{"formula": "orthorhombic Mg-Co-Ga compound MgCoGa4", "sg": "#51", "xc": "r²SCAN", "Drude plasma frequency [eV]": 4.00, "r.m.s. Fermi speed [×10⁵ m/s]": 7.08, "resistivity–mean free path product (ρλ) [×10⁻¹⁶ Ω m²]": 22.9, "ω_p,min [eV]": 3.42, "max. plasma freq. [eV]": 4.91, "figure of merit ρλ along the optimal transport axis [×10⁻¹⁶ Ω m²]": 14.9}
{"formula": "tetragonal yttrium tantalum nitride Y4TaN5", "sg": "#79", "xc": "r²SCAN", "Drude plasma frequency [eV]": 4.65, "r.m.s. Fermi speed [×10⁵ m/s]": 7.18, "resistivity–mean free path product (ρλ) [×10⁻¹⁶ Ω m²]": 16.5, "ω_p,min [eV]": 4.45, "max. plasma freq. [eV]": 5.03, "figure of merit ρλ along the optimal transport axis [×10⁻¹⁶ Ω m²]": 14.3}
{"formula": "Y2Mn5B4", "sg": "Fmmm", "xc": "r²SCAN", "Drude plasma frequency [eV]": 2.36, "r.m.s. Fermi speed [×10⁵ m/s]": 2.56, "resistivity–mean free path product (ρλ) [×10⁻¹⁶ Ω m²]": 24.0, "ω_p,min [eV]": 2.12, "max. plasma freq. [eV]": 2.62, "figure of merit ρλ along the optimal transport axis [×10⁻¹⁶ Ω m²]": 20.0}
{"formula": "tetragonal Mg-Ag-Zn compound Mg3Ag12Zn", "sg": "#123", "xc": "r²SCAN", "Drude plasma frequency [eV]": 8.01, "r.m.s. Fermi speed [×10⁵ m/s]": 12.4, "resistivity–mean free path product (ρλ) [×10⁻¹⁶ Ω m²]": 9.88, "ω_p,min [eV]": 7.70, "max. plasma freq. [eV]": 8.16, "figure of merit ρλ along the optimal transport axis [×10⁻¹⁶ Ω m²]": 9.57}
{"formula": "hexagonal cerium gold germanide CeAuGe", "sg": "#186", "xc": "r²SCAN", "Drude plasma frequency [eV]": 0.56, "r.m.s. Fermi speed [×10⁵ m/s]": 1.87, "resistivity–mean free path product (ρλ) [×10⁻¹⁶ Ω m²]": 339, "ω_p,min [eV]": 0.32, "max. plasma freq. [eV]": 0.65, "figure of merit ρλ along the optimal transport axis [×10⁻¹⁶ Ω m²]": 264}
{"formula": "tetragonal Ba-Ir-Au-Sn compound Ba2IrAu3Sn4", "sg": "#115", "xc": "r²SCAN", "Drude plasma frequency [eV]": 4.42, "r.m.s. Fermi speed [×10⁵ m/s]": 6.07, "resistivity–mean free path product (ρλ) [×10⁻¹⁶ Ω m²]": 16.4, "ω_p,min [eV]": 2.76, "max. plasma freq. [eV]": 5.05, "figure of merit ρλ along the optimal transport axis [×10⁻¹⁶ Ω m²]": 12.3}
{"formula": "AgZr4S8", "sg": "R-3m", "xc": "r²SCAN", "Drude plasma frequency [eV]": 2.09, "r.m.s. Fermi speed [×10⁵ m/s]": 3.03, "resistivity–mean free path product (ρλ) [×10⁻¹⁶ Ω m²]": 35.7, "ω_p,min [eV]": 0.80, "max. plasma freq. [eV]": 2.49, "figure of merit ρλ along the optimal transport axis [×10⁻¹⁶ Ω m²]": 25.2}
{"formula": "rhombohedral Mn-Pd-Ga-Sn compound Mn2Pd4GaSn", "sg": "#166", "xc": "r²SCAN", "Drude plasma frequency [eV]": 5.78, "r.m.s. Fermi speed [×10⁵ m/s]": 7.54, "resistivity–mean free path product (ρλ) [×10⁻¹⁶ Ω m²]": 11.9, "ω_p,min [eV]": 5.31, "max. plasma freq. [eV]": 6.01, "figure of merit ρλ along the optimal transport axis [×10⁻¹⁶ Ω m²]": 11.0}
{"formula": "Sc7SiS5", "sg": "Cmcm", "xc": "r²SCAN", "Drude plasma frequency [eV]": 2.33, "r.m.s. Fermi speed [×10⁵ m/s]": 2.53, "resistivity–mean free path product (ρλ) [×10⁻¹⁶ Ω m²]": 25.1, "ω_p,min [eV]": 1.91, "max. plasma freq. [eV]": 2.57, "figure of merit ρλ along the optimal transport axis [×10⁻¹⁶ Ω m²]": 21.1}
{"formula": "orthorhombic Sc-Mg-Zr compound Sc2Mg3Zr2", "sg": "#65", "xc": "r²SCAN", "Drude plasma frequency [eV]": 3.08, "r.m.s. Fermi speed [×10⁵ m/s]": 3.44, "resistivity–mean free path product (ρλ) [×10⁻¹⁶ Ω m²]": 20.8, "ω_p,min [eV]": 2.27, "max. plasma freq. [eV]": 3.60, "figure of merit ρλ along the optimal transport axis [×10⁻¹⁶ Ω m²]": 16.3}
{"formula": "tetragonal magnesium palladium zinc boride Mg2Pd5ZnB2", "sg": "#127", "xc": "r²SCAN", "Drude plasma frequency [eV]": 4.25, "r.m.s. Fermi speed [×10⁵ m/s]": 4.66, "resistivity–mean free path product (ρλ) [×10⁻¹⁶ Ω m²]": 14.9, "ω_p,min [eV]": 3.61, "max. plasma freq. [eV]": 5.31, "figure of merit ρλ along the optimal transport axis [×10⁻¹⁶ Ω m²]": 10.0}
{"formula": "monoclinic Mg-Ag-In-Sn compound MgAgInSn", "sg": "#8", "xc": "r²SCAN", "Drude plasma frequency [eV]": 4.63, "r.m.s. Fermi speed [×10⁵ m/s]": 7.90, "resistivity–mean free path product (ρλ) [×10⁻¹⁶ Ω m²]": 19.9, "ω_p,min [eV]": 3.17, "max. plasma freq. [eV]": 5.52, "figure of merit ρλ along the optimal transport axis [×10⁻¹⁶ Ω m²]": 14.9}
{"formula": "orthorhombic silver gold antimonide Ag2Au3Sb", "sg": "#65", "xc": "r²SCAN", "Drude plasma frequency [eV]": 6.32, "r.m.s. Fermi speed [×10⁵ m/s]": 10.3, "resistivity–mean free path product (ρλ) [×10⁻¹⁶ Ω m²]": 13.1, "ω_p,min [eV]": 5.87, "max. plasma freq. [eV]": 6.64, "figure of merit ρλ along the optimal transport axis [×10⁻¹⁶ Ω m²]": 12.1}
{"formula": "cubic Pd-Cu-Au compound PdCuAu2", "sg": "#225", "xc": "r²SCAN", "Drude plasma frequency [eV]": 7.08, "r.m.s. Fermi speed [×10⁵ m/s]": 10.2, "resistivity–mean free path product (ρλ) [×10⁻¹⁶ Ω m²]": 10.1}
{"formula": "rhombohedral cesium uranium tin sulfide Cs3U3SnS8", "sg": "#166", "xc": "r2SCAN+rVV10", "Drude plasma frequency [eV]": 1.20, "r.m.s. Fermi speed [×10⁵ m/s]": 2.48, "resistivity–mean free path product (ρλ) [×10⁻¹⁶ Ω m²]": 88.1, "ω_p,min [eV]": 0.02, "max. plasma freq. [eV]": 1.47, "figure of merit ρλ along the optimal transport axis [×10⁻¹⁶ Ω m²]": 58.7}
{"formula": "Y4Ni2SnGe4", "sg": "C2/m", "xc": "r²SCAN", "Drude plasma frequency [eV]": 2.30, "r.m.s. Fermi speed [×10⁵ m/s]": 3.10, "resistivity–mean free path product (ρλ) [×10⁻¹⁶ Ω m²]": 31.4, "ω_p,min [eV]": 1.93, "max. plasma freq. [eV]": 2.61, "figure of merit ρλ along the optimal transport axis [×10⁻¹⁶ Ω m²]": 25.0}